Computed values

According to PBEsol, Ta5Ru [P4/mmm] has an ab-plane electron-phonon resistivity at 300 K of 10.11 micro-ohm cm, a ρph(300 K) along c of 25.85 micro-ohm cm, an electron-phonon coupling constant λ of 0.438 and an electronic mean free path ℓ at 300 K of 7.419 nm. At the r2SCAN level, scandium monoselenide (ScSe) [P63/mmc] shows an ab-plane electron-phonon resistivity at 300 K of 52.30 micro-ohm cm, a ρph(300 K) along c of 126.5 micro-ohm cm, an electron-phonon coupling constant λ of 0.328 and an electronic mean free path ℓ at 300 K of 5.144 nm.